## BeAl6O10 (P21/c)
vdW-DF3-opt2 results
unit-cell volume: 1195 Å³
number of atoms in the cell: 136
volume per atom: 8.790 Å³

## PdMoHf₂ (Fm3̄m)
r²SCAN results
unit-cell volume: 285.4 Å³
number of formula units Z: 4

## La₄Sr₂As₃O₂ (I4/mmm)
r²SCAN+rVV10 results
unit cell volume: 570.7 Å³
number of formula units Z: 2
volume per atom: 25.94 Å³

## YCo2Zn10 (Fmmm)
r²SCAN results
cell volume V (Z = 4): 754.5 Å³
volume per atom: 14.51 Å³

## HfLaSbO₆ (P312)
r²SCAN results
unit cell volume (Z = 1): 129.2 Å³
volume per atom: 14.36 Å³

## potassium hexafluorosilicate (R3̄m)
r²SCAN results
unit cell volume (hexagonal axes): 746.8 Å³
number of formula units Z: 6
volume per atom: 13.83 Å³

## HfGe (Fm3̄m)
PET-OMAD-S (machine-learned potential) results
unit cell volume: 154.3 Å³
number of atoms in the cell: 8

## Al₂Mg₃O₆ (R3m)
MACE-MPA-0+D3(BJ) (machine-learned potential) results
conventional cell volume (hexagonal axes, 33 atoms): 353.9 Å³

## PtCa₂GeSi₂ (Fmmm)
r²SCAN results
cell volume V (48 atoms): 1017 Å³

## ordered Sn₀.₅Ge₀.₅Te (Cm)
LDA results
volume of the unit cell (8 atoms): 223.6 Å³

## In2AlAs3 (C222)
PET-OMAD-S+D3(BJ) (machine-learned potential) results
unit cell volume (24 atoms): 612.3 Å³

## Sn3PbS3Se (Cm)
GGA-PBEsol results
cell volume V: 396.6 Å³
number of atoms in the cell: 16

## Zn₂Au₂Ba₃Sb₄ (P3̄m1)
r²SCAN+rVV10 results
volume of the unit cell: 329.3 Å³
number of atoms in the cell: 11
volume per atom: 29.94 Å³

## Te2Se (P21/c)
r²SCAN results
cell volume: 417.7 Å³
number of atoms in the cell: 12

## Ba₂CaB₂O₆ (C2/m)
r²SCAN+rVV10 results
volume of the conventional unit cell (Z = 2): 299.4 Å³

## YLiSi (P6̄2m)
r²SCAN results
volume of the conventional unit cell: 181.5 Å³
number of atoms in the cell: 9